Calculated properties

[r2SCAN] In3Ga2AlP6 in P-4m2 (remark: without LO-TO splitting): highest-frequency Γ mode without LO–TO splitting = 436 cm-1
[r2SCAN] SrLu2O4 in Cmcm (remark: without LO-TO splitting): highest-frequency Γ mode without LO–TO splitting = 621 cm-1
[r2SCAN] V3Ca5O12F in No. 2 (remark: without LO-TO splitting): highest-frequency Γ mode without LO–TO splitting = 931 cm-1
[PBEsol] KLaSe2 in R-3m, on the lattice of KSmSe2 (remark: without LO-TO splitting): highest-frequency Γ mode without LO–TO splitting = 180 cm-1
[r2SCAN] PbBaO3 in No. 148 (remark: without LO-TO splitting): highest-frequency Γ mode without LO–TO splitting = 536 cm-1
[PBEsol] SnHgAg2S2Te2 in No. 42 (remark: without LO-TO splitting): highest-frequency Γ mode without LO–TO splitting = 284 cm-1
[r2SCAN+U] Fe2BaNaF9 in No. 14 (remark: without LO-TO splitting): highest-frequency Γ mode without LO–TO splitting = 593 cm-1
[PBEsol] Al2RuTi in No. 216, external pressure of 4 GPa (remark: without LO-TO splitting): highest-frequency Γ mode without LO–TO splitting = 393 cm-1
[LDA] SnGaSe3 in No. 162, +1.5% (0001) biaxial strain (remark: without LO-TO splitting): highest-frequency Γ mode without LO–TO splitting = 225 cm-1
[WC] InMoHf2 in No. 123, external pressure of 4 GPa (remark: without LO-TO splitting): highest-frequency Γ mode without LO–TO splitting = 202 cm-1
[r2SCAN] Ba3Tm4O9 in R32 (remark: without LO-TO splitting): highest-frequency Γ mode without LO–TO splitting = 693 cm-1
[PBEsol] RhAsSe in P213, -0.75% biaxial strain in the (111) plane (remark: without LO-TO splitting): highest-frequency Γ mode without LO–TO splitting = 282 cm-1